formula, symmetry, case, theory, remark, ΔH_f (E_F = E_VBM + E_g/2) [eV]
cristobalite-like germanium diselenide, I-42d, "As substitutional on Ge (As_{Ge}), at the chemical potential limit most favorable to the defect", r²SCAN+rVV10 with HSE06 band edges, -, 0.88
ordered In0.25Al0.75P, P-43m, "C substitutional on P (C_{P}), at the chemical potential limit most favorable to the defect", r²SCAN with HSE06 band edges, -, 1.60
Ba2MgGa2P4, C2/m, "Al substitutional on Mg (Al_{Mg}), at the chemical potential limit most favorable to the defect", r²SCAN with HSE06 band edges, -, 0.45
palladium selenate, C2/c, "H interstitial (H_{i}), chemical potential limit: equilibrium with host decomposition phases", r²SCAN with HSE06 band edges, -, 1.16
AsSF, P21/m, "F on S's site, in the growth that favours it most", r²SCAN+rVV10 with HSE06 band edges, -, 1.20
Sr2Zn2O2SeS, P3m1, "Li substitutional on Zn (Li_{Zn}), 1c (2/3, 1/3, 0.26), at the chemical potentials most favorable to the defect", r²SCAN with HSE06 band edges, further charges may be stable, 0.28
B2AsP, P-4m2, "C substitutional on P (C_{P}), at the chemical potential limit most favorable to the defect", r²SCAN with HSE06 band edges, -, 1.55
GaAlO3, R32, "N substitutional on O (N_{O}), lattice site 9e (0.71, 0, 0.5), growth environment where the defect forms most readily", r²SCAN with HSE06 band edges, further charges may be stable, 2.45
gallium vanadate, Cmcm, "Ga vacancy (Vac_{Ga}), at the chemical potential limit most favorable to the defect", r²SCAN with HSE06 band edges, further charges may be stable, 3.99
tungsten oxytetrafluoride, I4, "F vacancy (V_{F}), at the chemical potential limit most favorable to the defect", r²SCAN+rVV10 with HSE06 band edges, -, 0.08
olivine-type Mg2SnS4, -, "Li substitutional on Mg (Li_{Mg}), 4c position, (x, y, z) = (0.23, 0.25, 0.5), growth chemical potentials minimizing the defect's E_form", r²SCAN with HSE06 band edges, further charges may be stable, 0.46
ordered In1.5Al0.5O3, R-3, "F substitutional on O (F_{O}), at (0.02, 0.2, 0.4), Wyckoff 18f, defect E_form minimized over allowed chemical potentials", r²SCAN with HSE06 band edges, further charges may be stable, -1.11